PET-OMAD-S (machine-learned potential) run on InCdPS in R3m finished: unit cell volume (hexagonal axes) = 301.5 Å³, number of formula units Z = 3
DFT (PBEsol) run on RuRe in R-3m finished: unit cell volume (hexagonal axes, Z = 3) = 83.95 Å³, volume per atom = 13.99 Å³
r2SCAN+rVV10 run on MgAuCsTe2 in Cmme finished: unit cell volume = 699.3 Å³, number of atoms in the cell = 20
DFT (r2SCAN) run on CrBaO4 in Cmcm finished: unit cell volume = 430.3 Å³, number of atoms in the cell = 24